Simulation summary

When Pt$_{2}$CuAgGa$_{4}$ in Pm (fixed Pt$_{2}$AgAuGa$_{4}$ cell) is calculated with DFT-PBEsol, the electronic density of states near the Fermi level (within about 0.2 eV) is 0.301 states/eV per atom.
When Cu$_{3}$GeS$_{4}$ in I$\bar{4}$2m is calculated with SOGGA, the electronic density of states near the Fermi level (within about 0.2 eV) is 0.524 states/eV per atom.
When ZrAlSb$_{2}$ in Amm2 is calculated with DFT-r2SCAN, the electronic density of states near the Fermi level (within about 0.2 eV) is 0.271 states/eV per atom, the average electron speed at the Fermi level is 7.022 10⁵ m/s, the intraband plasma frequency ω$_{p}$ (isotropic average) is 4.220 eV and the directionally averaged resistivity–mean free path product is 23.67 10⁻¹⁶ Ω m².
When Fe$_{3}$Ni$_{2}$ in P4/mmm is calculated with DFT-HSE06, the electronic density of states near the Fermi level (within about 0.2 eV) is 0.441 states/eV per atom, the spin polarisation of the electronic states near the Fermi level is -55.30 % and the max. atomic spin moment m$_{s}$ is 3.120 μB. Experimentally, Fe0.6Ni0.4 (alloy, Fm-3m) has an ordered moment of 2.44 μB (polycrystal, for Fe, 298 K, disordered, neutron scattering).
We ran DFT-HSE06 on a TaSn$_{2}$(010) slab in Fddd (d$_{slab}$ = 4.9 Å) and found that its electronic density of states near the Fermi level (within about 0.2 eV) is 0.554 states/eV per atom.
When Cu$_{2}$Sn in P6$_{3}$/mmc is calculated with DFT-r2SCAN, the electronic density of states near the Fermi level (within about 0.2 eV) is 0.266 states/eV per atom.
When WNb$_{2}$ in P$\bar{1}$ is calculated with DFT (LDA), the electronic density of states near the Fermi level (within about 0.2 eV) is 0.961 states/eV per atom.
When MoRh in Cmmm is calculated with SOGGA, the electronic density of states near the Fermi level (within about 0.2 eV) is 0.897 states/eV per atom and the average electron speed at the Fermi level is 3.521 10⁵ m/s.
We ran DFT-PBEsol on Pd$_{6}$S in R$\bar{3}$m and found that its electronic density of states near the Fermi level (within about 0.2 eV) is 0.835 states/eV per atom, its G$_{Hill}$ is 19.38 GPa, its E$_{VRH}$ is 56.18 GPa, its C11 is 226.1 GPa, its C12 is 200.5 GPa and its C13 is 127.3 GPa.
We ran rMGGAC on CrAl in P4/nmm and found that its electronic density of states near the Fermi level (within about 0.2 eV) is 0.412 states/eV per atom and its average electron speed at the Fermi level is 4.145 10⁵ m/s.
When CsCl-type CoFe (-2.4% equibiaxial strain in (110)) is calculated with rev-vdW-DF2, the electronic density of states near the Fermi level (within about 0.2 eV) is 0.882 states/eV per atom, the average electron speed at the Fermi level is 3.348 10⁵ m/s, the spin polarisation of the electronic states near the Fermi level is -65.07 %, the max. atomic spin moment m$_{s}$ is 2.663 μB, the E$_{strained}$ − E$_{unstrained}$ is 17.62 meV/atom and the direction-averaged in-plane stress σ$_{ip}$ (positive for tension) is -10.77 GPa. Experiment gives unstrained CoFe (Pm-3m) an ordered moment of 2.9 μB (for Fe).
When a TiRhSi(100) slab in Pnma (d$_{slab}$ = 9.3 Å) is calculated with DFT-PBEsol, the electronic density of states near the Fermi level (within about 0.2 eV) is 0.696 states/eV per atom.
We ran PBEsol+SOC on Zr$_{2}$MnCd in P4/mmm (at p = 7.5 GPa) and found that its electronic density of states near the Fermi level (within about 0.2 eV) is 0.831 states/eV per atom.
When BaPtZn$_{2}$Si in I4mm (fixed BaPtZn$_{2}$Ge cell) is calculated with MS0, the electronic density of states near the Fermi level (within about 0.2 eV) is 0.390 states/eV per atom.
We ran OFR2 on Ba$_{2}$Pt$_{2}$Pd$_{2}$Sb$_{3}$ in I$\bar{4}$m2 and found that its electronic density of states near the Fermi level (within about 0.2 eV) is 0.446 states/eV per atom.
We ran v2-sregTM on the (001) surface of AgInSn3 in C2/m (17.4 Å film) and found that its electronic density of states near the Fermi level (within about 0.2 eV) is 0.470 states/eV per atom.
When a NaCl-type NpSe(110) slab (d$_{slab}$ = 12.1 Å) is calculated with DFT (LDA), the electronic density of states near the Fermi level (within about 0.2 eV) is 4.227 states/eV per atom, the spin polarisation of the electronic states near the Fermi level is 86.92 % and the max. atomic spin moment m$_{s}$ is 3.791 μB.
When Ca$_{5}$PdAg$_{4}$ in P4/mmm is calculated with DFT-HSE06, the electronic density of states near the Fermi level (within about 0.2 eV) is 0.475 states/eV per atom.
When HfZrSe$_{2}$Te$_{2}$ in Cm (-1.5% equibiaxial strain in (100)) is calculated with HSE06+D3(BJ), the electronic density of states near the Fermi level (within about 0.2 eV) is 0.131 states/eV per atom, the E$_{strained}$ − E$_{unstrained}$ is 3.836 meV/atom and the direction-averaged in-plane stress σ$_{ip}$ (positive for tension) is -1.559 GPa.
We ran DFT-r2SCAN on Ti$_{2}$AlC in R$\bar{3}$m and found that its electronic density of states near the Fermi level (within about 0.2 eV) is 0.315 states/eV per atom, its average electron speed at the Fermi level is 4.355 10⁵ m/s, its intraband plasma frequency ω$_{p}$ (isotropic average) is 3.686 eV, its unscreened plasma energy in the basal plane is 4.311 eV, its c-axis Drude plasma frequency is 1.893 eV and its directionally averaged resistivity–mean free path product is 17.94 10⁻¹⁶ Ω m².
When Cs$_{2}$HgF$_{6}$ in Fm$\bar{3}$m is calculated with MS0, the electronic density of states near the Fermi level (within about 0.2 eV) is 1.124 states/eV per atom.
We ran SOGGA11 on Ba2SrRuO6 in I4/m (-1% biaxial strain in the (001) plane) (remark: not the ground state) and found that its electronic density of states near the Fermi level (within about 0.2 eV) is 0.571 states/eV per atom, its spin polarisation of the electronic states near the Fermi level is 95.77 %, its max. atomic spin moment m$_{s}$ is 1.250 μB, its E$_{strained}$ − E$_{unstrained}$ is 1.822 meV/atom and its direction-averaged in-plane stress σ$_{ip}$ (positive for tension) is -1.381 GPa.
We ran LAK on Ca$_{6}$AlSnO$_{2}$ in Fm$\bar{3}$m and found that its electronic density of states near the Fermi level (within about 0.2 eV) is 0.542 states/eV per atom.
When CdPbP$_{2}$ in P$\bar{4}$m2 is calculated with DFT (LDA), the electronic density of states near the Fermi level (within about 0.2 eV) is 0.113 states/eV per atom.